Task: estimate the r2SCAN+rVV10 result for Fr2U3S6 (C2/m).
Answer: 6d-projected electron count per U site in the occupied bands 2.1, 5f-projected electron count per U site in the occupied bands 3.0, centroid of the occupied U 5f PDOS (EF = 0) -0.85 eV, 3p-projected electron count per S site in the occupied bands 4.6 and centroid of the occupied S 3p PDOS (EF = 0) -3.68 eV

Q: What does r2SCAN+rVV10 give for PdV2S6 (C2/m)?
A: The shear modulus μ is 27.8 GPa, the Young's modulus is 70.2 GPa, the Poisson ratio is 0.26, the density is 4.21 g/cm^3, the bulk modulus (K) is 38.3 GPa and the Ranganathan–Ostoja-Starzewski anisotropy index is 3.6.

Task: estimate the r2SCAN meta-GGA result for Sr2Rh5Sn4 (Fmmm).
Answer: volume-normalised absorption cross-section of a small spherical particle in water over 400–700 nm 23 μm²/μm³ and volume-normalised absorption cross-section of a small spherical particle in water over 700–1350 nm 5.2 μm²/μm³

Q: What does r2SCAN meta-GGA give for Nb3SiC (Cmcm)?
A: The ΔSC is 0.18 meV, the relative spread of the superconducting gap is 47 %, the λL is 65 nm, the coherence length is 330 nm, the γ (with electron-phonon mass enhancement) is 7.5 mJ/(K² mol of formula units) and the density of states at the Fermi level for both spins is 0.44 per eV per atom.